Computed values

Formula & Space group & Theory & Lowest optical phonon at the zone centre (negative if imaginary) [cm⁻¹] \\
\hline
CdSiN₂ & I4̄2d & HISS & 135.8 \\
Y₆AlSnC₂ & Fm3̄m & r²SCAN & 55.07 \\